Computed values

Within hybrid DFT (HSE06), Ca3GeO5 (P-43m) is found to have a formation energy per atom of -2.60 eV/atom.

WMoN2 (P-6m2) was studied in PET-OMat-S (machine-learned potential), where its polycrystalline shear modulus in the Voigt-Reuss-Hill approximation equals 130.9 GPa, its isotropic Young's modulus in the Voigt–Reuss–Hill (VRH) scheme equals 349.6 GPa, its elastic constant C11 equals 570.7 GPa, its elastic constant C12 equals 206.2 GPa, its elastic constant C13 equals 262.9 GPa and its elastic constant C33 equals 589.0 GPa.

Ba6PSe2Cl3 (C2/m) was studied in r²SCAN+rVV10, where its ρ × λ (worst axis) equals 32.2 ×10⁻¹⁶ Ω m².

Fe5Zn4Si (P4/mmm) was studied in PET-OMat-S (machine-learned potential), where its average volume per atom equals 12.3 Å³ per atom.

Within PBE0, K2Se5 (C2/m) is found to have a theoretical band-gap energy of 2.21 eV.

Au2SnS3 (Cc) was studied in vdW-DF3-opt1, where its theoretical lowest direct band-gap energy E_dir equals 0.440 eV.

Within DFT (r2SCAN), NaAl4W3Re4O27 (Pc) is found to have a light transmittance τv of a layer of thickness 10 nm under daylight illumination of 96 %, a plasmonic FOM (−Re ε/Im ε) at 633 nm of 2.83, a 633 nm reflectivity of 37 %, a reflectance difference between polarizations at 633 nm of 76 points, an avg. imaginary dielectric constant from band-to-band transitions (800–2500 nm) of 6.0 and a ⟨σ_abs⟩/V over the 700–1350 nm band for a small sphere in H₂O of 31.7 μm² per μm³.

Within r²SCAN+U and HSE06, Sr2ScMoO6 (P21/c) is found to have a static εr of 32.5.